1. KGaGe2O6 (C2221): r2SCAN total spin moment per formula unit 0.00 μB
2. Ta2O3 (R-3): r2SCAN magnetic moment 0.00 μB/formula unit
3. Ta2Fe3Ge2 (R3m): r2SCAN net magnetic moment 0.00 μB/formula unit
4. CaRu(BO3)2 (R-3): r2SCAN total magnetic moment per formula unit 0.00 μB
5. YPd2Ge2 (I4/mmm): r2SCAN magnetic moment 0.00 μB/formula unit
6. ReCuPt4Ga2 (R-3m): WC (remark: doubtful; another spin order may be lower) total spin moment 0.98 μB/formula unit
7. Sc7Ni2Ga (P42/nmc): r2SCAN magnetic moment 0.00 μB/formula unit
8. BaFe2ZrO6 (P4/mmm): HSEsol (remark: another spin order may be lower) net magnetisation 10.00 μB per formula unit